DFT results

crystal	symmetry	system	functional	remark	result
Au4AtCl3	Cmm2	-	r2SCAN+rVV10	-	mean Au Bader volume 23.5 Å^3; mean At Bader volume 40.6 Å^3; mean Cl Bader volume 25.8 Å^3
MnAlPb	Pnma	-	HLE16	-	magnetization M 1.2 μ_B/atom
Ru<sub>3</sub>Al<sub>2</sub>B<sub>2</sub>	Cmmm	-	DFT (r2SCAN)	-	C11 393 GPa; C12 212 GPa; C13 155 GPa; C22 357 GPa; C23 160 GPa; C33 466 GPa
ScTiIrNi	F-43m	neutral Ti-on-Ir antisite, 32-atom cell	DFT-PBEsol	-	electronic density of states near the Fermi level (within about 0.4 eV) 0.936 states/eV per atom; spin polarisation in the vicinity of the Fermi level 0.07 %; total magnetic moment per cell 2.544 μB; maximum site-projected spin moment 1.022 μB
YCu<sub>2</sub>	Imma	-	DFT (r2SCAN)	-	ħω_p,a 5.2 eV; plasma frequency along the b axis 3.8 eV; ω<sub>p</sub> (E ∥ c) 3.8 eV
Ti<sub>2</sub>TaB<sub>4</sub>	Immm	-	DFT (r2SCAN)	-	computed electronic band gap 0.0 eV
BiIn<sub>2</sub>S<sub>4</sub>	Imma	-	r2SCAN + SOC	The undoped crystal's own electrons and holes change the coefficient by 10 μV/K or more up to 10²¹ per cm³ at 300 K, up to 10²¹ at 600 K and up to 10²¹ at 900 K, and the second set's often at heavier doping and lower temperature too. Those values, of which some even have their sign reversed, hang on the overlap, and on giving electrons and holes the same relaxation time. r2SCAN can close a real gap. HSE06 gives these bands no gap	thermopower S (undoped, c direction, 300 K) 0 μV/K; thermopower S (undoped, c direction, 600 K) -1 μV/K; thermopower S (undoped, c direction, 900 K) -2 μV/K
NaCdCl<sub>3</sub>	Pm-3m	-	LAK	-	computed min. direct gap 3.683 eV
AuIn4	Ccce	-	DFT (r2SCAN)	-	C44 11.9 GPa; C55 10.3 GPa; C66 11.6 GPa
Ti<sub>2</sub>WMn<sub>3</sub>	P4/mmm	-	MACE-MPA-0 (machine-learned potential)	-	C44 71.29 GPa; Poisson's ratio (Voigt–Reuss–Hill average) 0.325; polycrystalline P-wave velocity 6.092 km s⁻¹; polycrystalline shear wave velocity 3.103 km s⁻¹; Debye characteristic temperature from elastic data 436.9 K
ZrSnF6	P2/c	-	r2SCAN+rVV10	-	energy cost of exfoliation per unit area (ΔE<sub>exf</sub>) 23.4 meV/Å^2; E<sub>exfoliation</sub> 61 meV/atom; E<sub>exf</sub> (unrelaxed layer) 38.6 meV/Å^2; monolayer IP 7.13 eV
Ca4Ag2Sn	R-3m	-	DFT (r2SCAN)	-	ε<sub>2</sub>^inter(3 eV) 5.3; ε<sub>2</sub>^inter(5 eV) 4.3